DFT results

HfZr$_{3}$V$_{8}$ (R3m) | r2SCAN | nearest-neighbour V–V distance 2.59 Å | nearest-neighbour Hf–V distance 3.05 Å | nearest-neighbour Zr–V distance 3.05 Å
AgGaSnO$_{2}$ (P2/m) | r2SCAN+rVV10 | density 7.26 g/cm3 | decomposition energy (negative if stable) 98 meV per atom | E$_{coh}$ per atom 4.34 eV/atom | total DOS at the Fermi energy 0.12 per eV per atom
amorphous MgAl2O4, Hf on Al's site, mean over sites | HSE06 (remark: this method missed its lab check; a learned potential made the glass) | vertical trap level above the valence band edge for q = 0 → +1 3.18 eV | 0 → +1 charge transition level below the conduction band bottom, atoms fixed in the relaxed structure of charge state 0 2.00 eV | vertical trap level above the valence band edge for q = -1 → 0 3.51 eV | -1 → 0 charge transition level below the conduction band bottom, atoms fixed in the relaxed structure of charge state -1 1.65 eV
ZrGeTe$_{4}$ (Cmc2$_{1}$), electron carriers | r2SCAN+SOC (remark: The undoped crystal's own electrons and holes change the coefficient by 10 μV/K or more up to 10¹⁹ per cm³ at 600 K and up to 10¹⁹ at 900 K, and the second set's often at heavier doping and lower temperature too. Those values hang on the gap, and on giving electrons and holes the same relaxation time. r2SCAN usually makes a gap too narrow. HSE06 gives these bands a gap of 0.62 eV) | maximum S²σ/τ at 300 K 7.1 ×10¹⁰ W/(m K² s) | maximum S²σ/τ at 600 K 18 ×10¹⁰ W/(m K² s) | maximum S²σ/τ at 900 K 26 ×10¹⁰ W/(m K² s)
Bi4SSeTe4 (Pm) | PET-OMAD-S+D3(BJ) (machine-learned potential) | G$_{VRH}$ 24.33 GPa | VRH Young's modulus 62.23 GPa | Poisson's ratio (Voigt–Reuss–Hill average) 0.279
YScPd4Ga2 (P-6m2) | r2SCAN | Y 4d PDOS at E$_{F}$ (states/eV/Y atom) 0.67 | Sc 3d PDOS at E$_{F}$ (states/eV/Sc atom) 0.77 | Pd 4d PDOS at E$_{F}$ (states/eV/Pd atom) 0.16 | Ga 4s PDOS at E$_{F}$ (states/eV/Ga atom) 0.043 | Ga 4p PDOS at E$_{F}$ (states/eV/Ga atom) 0.76
Ag$_{5}$InF$_{8}$ (C2/m) | r2SCAN+SOC (remark: The undoped crystal's own electrons and holes change the coefficient by 10 μV/K or more up to 10¹⁸ per cm³ at 600 K and up to 10²⁰ at 900 K, and the second set's often at heavier doping and lower temperature too. Those values, of which some even have their sign reversed, hang on the gap, and on giving electrons and holes the same relaxation time. r2SCAN usually makes a gap too narrow. HSE06 gives these bands a gap of 2.23 eV; The holes are so heavy that they may hop rather than move in bands, which the calculation assumes) | Seebeck coefficient S of the undoped material in its most conductive direction at 600 K -613 μV/K | Seebeck coefficient S of the undoped material in its most conductive direction at 900 K -429 μV/K | thermopower S at 600 K (undoped, direction of second-highest electrical conductivity) -676 μV/K | thermopower S at 900 K (undoped, direction of second-highest electrical conductivity) -458 μV/K | Seebeck coefficient α without doping (third most conductive axis, T = 600 K) -665 μV/K | Seebeck coefficient α without doping (third most conductive axis, T = 900 K) -451 μV/K
La$_{2}$Co$_{3}$CuGe$_{4}$ (P$\bar{4}$m2) | r2SCAN | copper 3d occupation number per atom 9.7 | Cu 3d-band center vs. E$_{F}$ (occupied states) -3.58 eV | germanium 4s occupation number per atom 1.4 | Ge 4s-band center vs. E$_{F}$ (occupied states) -9.05 eV | germanium 4p occupation number per atom 3.1 | Ge 4p-band center vs. E$_{F}$ (occupied states) -3.19 eV